Calculated properties

| crystal | symmetry | system | functional | work function Φ [eV] |
|---|---|---|---|---|
| HfNbCoSi2(001) slab | C2/m | Hf-terminated, with Co beneath | DFT (r2SCAN) | 3.52 |
| Ni2ZnGe | Fm-3m | (100) surface, ending in ZnGe over 2 Ni | DFT (r2SCAN) | 4.29 |
| Ni3Sn2(10-11) slab | R-3m | t_film = 13.2 Å | DFT (LDA) | 4.66 |
| Hf3Ni4Ge4 | Immm | (011) surface, no spin | DFT (r2SCAN) | 4.24 |
| Y4ZrRh2N(31-1) slab | C2/c | - | DFT-PBEsol | 3.02 |
| ScAuAl4Ge2 | R-3m | (0001) surface, ending in Al over Ge | DFT (r2SCAN) | 4.00 |
| MnNi2Zn(110) slab | Fm-3m | t_film = 6.0 Å | DFT-PBEsol | 4.74 |
| D019 Ti3Sn(10-11) slab | - | t_film = 6.9 Å | DFT-PBEsol | 3.54 |
| V8AlGe2(001) slab | C2/m | t_film = 5.6 Å | DFT-PBEsol | 3.70 |
| V6GeSb(110) slab | Pm-3 | terminated by a half-occupied layer of GeSb, with 2 V beneath | DFT (r2SCAN) | 4.20 |
| LaRuSiN | P4/nmm | (101) surface | DFT (r2SCAN) | 2.28 |
| Ta4W3Ru | Pmmm | (112) surface | DFT (r2SCAN) | 4.75 |